When a sheet of MoSTe (two layers, turned 180°, Te over Mo) is calculated with PET-OMat-S+D3(BJ) (machine-learned potential), the bilayer E_bind per unit area is 0.612 J m-2.

We ran SevenNet-l3i5+D3(BJ) (machine-learned potential) on a sheet of Bi2Se2Te (two layers, turned 180°, Se over Te) and found that its bilayer E_bind per unit area is 0.358 J m-2.

We ran LDA on a two-dimensional structure of MoTe2 (two layers, turned 180°, Te over a hollow) and found that its bilayer E_bind per unit area is 0.154 J m-2.

We ran PET-OMat-S+D3(BJ) (machine-learned potential) on a sheet of SnSSe (two layers, parallel, Se over Sn) and found that its bilayer E_bind per unit area is 0.325 J m-2.

We ran PBE+D3(BJ) on a two-dimensional structure of WSe2 (two layers, turned 180°, Se over Se) and found that its bilayer E_bind per unit area is 0.384 J m-2.

We ran LDA on a two-dimensional structure of GeC (two layers, turned 180°, C over a hollow) and found that its bilayer E_bind per unit area is 0.206 J m-2.

We ran LDA on a sheet of ZrS2 (two layers, parallel, S over a deeper S) and found that its bilayer E_bind per unit area is 0.210 J m-2.

We ran LDA on a two-dimensional structure of HfS2 (two layers, turned 180°, S over S) and found that its bilayer E_bind per unit area is 0.101 J m-2.